Simulation summary

Compound  Symmetry  Method  Permittivity at 633 nm (ε1)  Permittivity at 633 nm (ε2)
Mo3RbSe3  P6_3/m  r²SCAN  14  2.5
Al2AuMg6  P-62m  r²SCAN  -27  24
Sn4Ag3  C2/m  r²SCAN  -26  18
Zn5Ag2Pd  I4/mmm  r²SCAN  -11  12
ordered W0.5Mo0.5  Cmmm  r²SCAN  6.0  30
InPt2Sr8  C2/m  r²SCAN  -5.5  9.4
Sc6Ge2Te3S  C2/m  r²SCAN  4.4  13
Al2Mg7Ca3  R-3m  r²SCAN  -14  15
GaNiIr2  Fm-3m  r²SCAN  3.6  31
Al2La8Si  C2/m  r²SCAN  -7.1  25
In2Ir4LaGe4  I-42m  r²SCAN  18  10
GaZnCu3  Cmcm  r²SCAN  -15  7.3
InPtMg  P-62m  r²SCAN  -17  16
Zn2CoSi  P6_3/mmc  r²SCAN  8.2  13
Ni5GeSe2  I4/mmm  r²SCAN+rVV10  -5.9  25
Bi3Sn2Au4  C2/m  r²SCAN+rVV10  -28  22